Formula  Symmetry  System  Functional  Remark  Result  observed
a-Sb–Te (11 at.% Sb and 89 at.% Te)  -  -  r²SCAN+rVV10  a learned potential made the glass; this method failed its lab check; its conductivities tend to be low  Allen-Feldman thermal conductivity (100 K) 0.151 W/(m K); Allen-Feldman thermal conductivity (150 K) 0.156 W/(m K); Allen-Feldman thermal conductivity (200 K) 0.158 W/(m K); Allen-Feldman thermal conductivity (250 K) 0.159 W/(m K); Allen-Feldman thermal conductivity (400 K) 0.160 W/(m K); Allen-Feldman thermal conductivity (500 K) 0.160 W/(m K)  -
KTl₂PuF₆  C2/m, monoclinic  -  DFT (r2SCAN)  -  energy above hull 72 meV/atom; cohesive energy 4.32 eV/atom; density 6.52 g/cm³; formation energy with spin-orbit coupling -2.912 eV/atom  -
Al0.6875Ga0.3125As/Al0.875Ga0.125As0.6875Sb0.3125 on GaAs(110)  -  -  HSE06 with spin–orbit coupling  -  electron barrier from the first layer into the second -0.308 eV; hole barrier from the first layer into the second -0.505 eV; computed first layer's gap 1.950 eV; computed second layer's gap 1.137 eV  -
SrSb₂Te₄  Cmcm, orthorhombic  -  r²SCAN+rVV10  -  energy above hull 84 meV/atom; cohesive energy 3.10 eV/atom; density 5.86 g/cm³; formation energy with spin-orbit coupling -0.580 eV/atom  -
LaCo₂SbAs  P4/nmm, tetragonal  -  DFT (r2SCAN)  -  states at the Fermi level per eV per atom of its element (As 4p) 0.17  -
HfAlB₄  Immm, orthorhombic  -  DFT (r2SCAN)  -  energy of formation -0.47 eV/atom  -
NbV2C  Cmcm  -  DFT (r2SCAN)  -  net moment 0.00 μB/atom  -
ordered Mg₀.₂Zn₀.₈Te  R3̄m, rhombohedral  -  SevenNet-0 (machine-learned potential)  -  energy of formation -0.33 eV/atom  -
CsAlTe₃  P2₁/c, monoclinic  -  r²SCAN+rVV10  -  bulk over shear modulus 2.38; longitudinal sound speed 2.13 km/s; transverse sound speed 1.10 km/s; mean sound speed 1.24 km/s; Debye temperature 108 K; minimum lattice thermal conductivity 0.21 W/(m K)  -
In2PaTaO8  Cmmm  -  DFT (r2SCAN)  -  field gradient Vzz (In) -5.91 ×10²¹ V/m²; field gradient's asymmetry (In) 0.15; quadrupole coupling size (In) 110 MHz; highest NQR line (In) 18.3 MHz; field gradient Vzz (Pa) 66.6 ×10²¹ V/m²; field gradient's asymmetry (Pa) 0.46  -
Mg3CdSe4  P-43m  -  r²SCAN+rVV10  -  field gradient Vzz (Mg) -0.21 ×10²¹ V/m²; field gradient's asymmetry (Mg) 0.00; quadrupole coupling size (Mg) 1.00 MHz; highest NQR line (Mg) 0.300 MHz; field gradient Vzz (Cd) 0.00 ×10²¹ V/m²; field gradient Vzz (Se) 6.76 ×10²¹ V/m²  -
C₉H₁₃EuN₄O₉  P1̄, triclinic  -  r²SCAN+rVV10  -  elastic constant (C24) -6.3 GPa; elastic constant (C25) 1.5 GPa; elastic constant (C26) 16.5 GPa; elastic constant (C34) -13.9 GPa; elastic constant (C35) 13.8 GPa; elastic constant (C36) -3.3 GPa  -
disodium acetylide  Immm, orthorhombic  -  r²SCAN with spin–orbit coupling  -  valence spin splitting 0.00 meV; valence spin splitting coefficient α 0.00 eV Å; conduction spin splitting 0.00 meV; conduction spin splitting coefficient α 0.00 eV Å  -
Ca₂PdRh  Fm3̄m, cubic  using the Ca₂PdAu cell parameters  DFT (r2SCAN)  -  phonon-limited resistivity at 300 K 6.2 μΩ cm  -
CaScCu₄  F4̄3m, cubic  -  DFT (r2SCAN)  -  electrons per atom (filled shells, Sc 3d) 1.9; band centre from the Fermi level (filled shells, Sc 3d) -1.80 eV; electrons per atom (filled shells, Cu 3d) 9.8; band centre from the Fermi level (filled shells, Cu 3d) -3.17 eV  -
lanthanum zirconium oxide  Cmc2₁, orthorhombic  -  DFT (r2SCAN)  -  electrons per atom (filled shells, La 5d) 1.1; band centre from the valence band top (filled shells, La 5d) -2.20 eV; electrons per atom (filled shells, La 4f) 0.2; band centre from the valence band top (filled shells, La 4f) -1.21 eV; electrons per atom (filled shells, Zr 4d) 1.8; band centre from the valence band top (filled shells, Zr 4d) -2.67 eV  -
MgMnV₂O₆  C2/c, monoclinic  -  r²SCAN+U shifted to the HSE06 gap  -  computed onset above band gap 0.10 eV; onset of direct absorption at 10 per μm 2.49 eV; direct absorption at 589 nm 0.00 per μm; efficiency of an ideal solar cell 0.5 μm thick by direct absorption 15.2 %  -
Yb₂Te₄O₁₁  C2/c, monoclinic  -  DFT (r2SCAN)  -  hole mass (along c) 1.4 m_e; hole mass (normal to the bc plane) 6.2 m_e; hole mass (along b) 8.6 m_e  -
CaScGa₂  P4/mmm, tetragonal  -  DFT (r2SCAN)  -  shear modulus 29.3 GPa; Young's modulus 75.1 GPa; Poisson ratio 0.28; density 4.39 g/cm³; hydrostatic bulk modulus 57.2 GPa; universal anisotropy index 4.1  -
NiSc₇Cl₁₂  R3̄, rhombohedral  -  DFT (r2SCAN)  -  net moment 0.05 μB/atom  -
hexagonal uranous-uranic oxide  -  input structure in space group P6̄2m  DFT (PBEsol)  -  energy of formation -3.15 eV/atom  U3O8 (Amm2): formation enthalpy = -854.4 kcal/mol (298 K, combustion calorimetry)
Sb₃Te₂Se₂  C2/m, monoclinic  -  r²SCAN+rVV10  -  states at Fermi level with spin-orbit coupling 0.37 per eV per atom  -
CaAl₄Te₇  Pmn2₁, orthorhombic  temp. 300 K  r²SCAN+rVV10  -  frequency below which heat is carried in 100 nm grains (50%) 34 cm-1; frequency below which heat is carried in 100 nm grains (90%) 93 cm-1  -
FeSeS  Pmn21  -  DFT (r2SCAN)  -  gap slope with pressure 6.4 meV/GPa; computed gap slope with log volume -0.88 eV; computed least direct gap slope with log volume -1.99 eV; hydrostatic bulk modulus 138 GPa  -
CaP₂S₆  C2/c, monoclinic  temp. 600 K  DFT (r2SCAN)  -  frequency below which heat is carried in 100 nm grains (50%) 59 cm-1; frequency below which heat is carried in 100 nm grains (90%) 461 cm-1  -
RhSnTe  P2₁/c, monoclinic  temp. 600 K  DFT (r2SCAN)  -  frequency below which heat is carried in 100 nm grains (50%) 64 cm-1; frequency below which heat is carried in 100 nm grains (90%) 134 cm-1  -
Ni₇Ga₃  C2/m, monoclinic  -  DFT (r2SCAN)  -  volume 11.2 Å³/atom  -
ZrGe₂SiO₈  Cmmm, orthorhombic  -  DFT (r2SCAN)  -  density 5.542 g/cm³; mean distance to the nearest neighbour 1.863 Å; lattice constant a 6.204 Å; lattice constant b 6.420 Å; lattice constant c 5.907 Å; mean distance from the Zr site to its 6 nearest neighbours 2.059 Å  -
MoMn₈Ru₃  P3m1, trigonal  -  DFT (r2SCAN)  -  largest spin moment within a sphere 2.88 μB  -
Gd₃NbO₇  C222₁, orthorhombic  -  DFT (PBEsol)  -  strongest infrared line 337 cm-1; strongest infrared line's intensity 2361 km/mol; total infrared intensity 13683 km/mol; highest polar longitudinal frequency 831 cm-1  -
Y₄CoGa₃  Pmm2, orthorhombic  -  DFT (r2SCAN)  -  plasma frequency 2.62 eV; rms Fermi velocity 3.15 ×10⁵ m/s; resistivity times mean free path 23.9 ×10⁻¹⁶ Ω m²; lowest plasma frequency 1.49 eV; highest plasma frequency 3.20 eV; resistivity times mean free path along best axis 16.7 ×10⁻¹⁶ Ω m²  -
CrNiPd₂  P4/mmm, tetragonal  -  DFT (r2SCAN)  -  nearest neighbours (Cr–Pd) 2.66 Å; nearest neighbours (Ni–Pd) 2.66 Å  -